Task: estimate the r²SCAN result for rhombohedral ScW(BO<sub>3</sub>)<sub>2</sub> (R-3, No. 148).
Answer: volume 10.1 Å³ per atom

Task: estimate the PBEsol result for tetragonal TaSiC<sub>2</sub> (P-4m2, No. 115).
Answer: lowest optical phonon at the zone centre (negative if imaginary) 187.8 cm⁻¹

Task: estimate the PBEsol result for orthorhombic Ca<sub>2</sub>MgPd<sub>2</sub> (Immm, No. 71).
Answer: resistivity at 300 K of a square wire 8 nm wide 17.2 μΩ cm

Task: estimate the PBEsol+D3 result for CdZnTe2 (P3m1) (+1.5% biaxial strain in the (0001) plane, other dimensions held).
Answer: lowest optical phonon at the zone centre (negative if imaginary) 31.92 cm⁻¹

Q: What does PBE give for monoclinic SnSi<sub>3</sub>CGe<sub>3</sub> (Cm, No. 8)?
A: The energy of formation is 0.18 eV per atom.

Task: estimate the r²SCAN result for β-SrBr<sub>2</sub>.
Answer: density 4.05 g/cm³, energy above competing phases 11 meV/atom and cohesive energy 3.89 eV/atom
Experiment gives SrBr2 (P4/n) a cohesive energy of 263.6 kcal/mol. Experiment gives SrBr2 (tetragonal, P4/n) a density of 4.216 g/cm³ (298 K).

Task: estimate the r²SCAN result for CaCoSi2 (Cmcm).
Answer: energy of formation -0.47 eV per atom

Task: estimate the LDA result for a sheet of As2Se3 (C2/m) (1 layer).
Answer: cleavage energy 0.34 J/m²